crystal & symmetry & case & theory & remark & defect formation energy [eV] \\
\hline
intermetallic PtPdCu$_{6}$ & P4/mmm & neutral missing copper atom (next to 8 Cu, 2 Pd and 2 Pt), pure-element reservoirs, 32-atom supercell & DFT-HSE06 & doubtful: it includes the strain energy of another functional's geometry & 1.29 \\
AlNbCN & P3m1 & neutral Nb interstitial, 36-atom cell, from the pure elements & N12 & doubtful: it includes the strain energy of another functional's geometry & 0.58 \\
V$_{2}$GeC MAX phase & - & neutral missing germanium atom, Ge-rich conditions & DFT-r2SCAN & - & 1.01 \\
Hf3ZrS5Te3 & Pm & neutral S vacancy (site 3 of 5), 24-atom cell, from the pure elements & BEEF-vdW & doubtful: it includes the strain energy of another functional's geometry & 4.13 \\